Ti4GaSb [#124]; r2SCAN; Ti 3d contribution to N(EF) in states per eV per Ti atom: 0.73; Ga 4s contribution to N(EF) in states per eV per Ga atom: 0.003; Ga 4p contribution to N(EF) in states per eV per Ga atom: 0.12; Sb 5s contribution to N(EF) in states per eV per Sb atom: 0.007; Sb 5p contribution to N(EF) in states per eV per Sb atom: 0.068
Al0.6875Ga0.3125N/AlN heterostructure grown on Al0.75Ga0.25N(0001); HSE06 + SOC (remark: this method failed a lab check: barrier for holes); VBM of the first layer relative to the second layer: 0.182 eV
CaVTeO6 [#163]; r2SCAN; magnitude of the O quadrupole coupling constant: 6.16 MHz; highest nuclear quadrupole resonance frequency of oxygen: 1.75 MHz
Ti2AuNiCu2In2 [#115], in the Zr2AuNiCu2In2 lattice; r2SCAN; calculated E_gap: 0.00 eV
K4BaU3O12 [#229]; r2SCAN + SOC; intrinsic σ/τ at 900 K: 0.00059 ×10¹⁸ per Ω m s
TiCuSi2 [P4/nmm]; r2SCAN; formation energy from the elements: -0.43 eV/atom
Li2TaNbO6 [P4mm]; r2SCAN; Psp: 36.3 μC/cm2; upper bound on the polarization switching barrier: 42.9 meV per atom; potential-well depth of the polar phase (upper limit): 42.9 meV per atom; upper bound on the ideal switching field: 26.2 MV/cm; nonpolar reference energy per atom above the polar state: 42.9 meV per atom
SiGe, Sn_{i} diffusion, ordered zinc-blende, q = 0; r2SCAN; three-dimensional diffusion barrier: 1.19 eV
MgB9N [#166], oxygen replacing nitrogen; r2SCAN with HSE06 band edges (remark: further charges may be stable); ε(+1/0) − Ev: 2.34 eV; Ec − ε(+1/0): 0.03 eV
Mg25SnSe27 [#8], silver in an interstitial position; r2SCAN+rVV10 (remark: may include the filling of a band); Ag binding energy (one added atom): 0.43 eV
Pb3SSe2 [#12], ordered variant in C2/m; HSE06; energy relative to the C2/c ordering: -1.178 meV per atom
NaCeP2Se6 [#14]; r2SCAN+rVV10; cerium 5d occupation number per atom: 1.7; cerium 4f occupation number per atom: 1.2; mean energy of the filled cerium 4f states measured from the valence band edge: -0.16 eV; phosphorus 3p occupation number per atom: 3.0; selenium 4p occupation number per atom: 4.5; mean energy of the filled selenium 4p states measured from the valence band edge: -2.70 eV
Pd8Cu3 [#12]; r2SCAN; worst-axis resistivity scaling figure of merit ρ0 × λ: 15.4 ×10⁻¹⁶ Ω m²; degree of spin polarization of the current: 36 %
RhPS4 [#2]; r2SCAN+rVV10; second-order elastic constant C44: 10.4 GPa; second-order elastic constant C55: 10.0 GPa; second-order elastic constant C66: 6.7 GPa; second-order elastic constant C14: 3.0 GPa; second-order elastic constant C15: 4.8 GPa; second-order elastic constant C16: 4.0 GPa
CaBeB2O5 [#5]; G₀W₀@r2SCAN; minimum vertical band gap from one-shot GW with spin-orbit coupling: 9.06 eV; calculated G0W0+SOC direct–fundamental gap difference: 0.51 eV
Y4TiP5 [#87]; HSE06 (remark: doubtful: it includes the strain energy of another functional's geometry); formation energy from the elements: -1.64 eV/atom
GaAl3N4 [#31], absolute temperature 300 K; r2SCAN; lattice heat conductivity: 120 W/mK; isotopically pure κph: 120 W/mK; phonon thermal conductivity for a grain size of 100 nm: 30 W/mK; phonon thermal diffusivity: 49 mm²/s; volumetric heat capacity at constant volume: 2.43 MJ/(m³ K); heat-capacity-weighted anharmonic linewidth (% of frequency): 0.26
Ru2VCr2N5 [#160]; PBEsol (remark: doubtful); calculated E_gap: 0.00 eV
K2RuTe3O12 [#166]; r2SCAN; unsigned on-site spin magnetic moment (Ru, w/ SOC): 1.14 Bohr magnetons
Ta3WB4 [#38]; r2SCAN; tungsten electric field gradient (Vzz): 10.3 ×10²¹ V/m²; ηQ(W): 0.08
CaFe2O4-type SrY2O4, temperature: 700; r2SCAN; lattice thermal conductivity along the c axis at 700 K (BTE, r2SCAN): 1.52 W/mK
BAl2P2As [#119]; PET-OMAD-S (machine-learned potential); formation energy from the elements: -0.24 eV/atom
Na3Bi3PaSe8 [R-3m]; r2SCAN+rVV10; CBM effective mass: 0.37 mₑ
RbTl2CrCl6 [#14]; r2SCAN+U+rVV10; calculated smallest valence-to-conduction band separation at the same k-point: 2.41 eV; calculated energy gap including spin-orbit interaction: 2.36 eV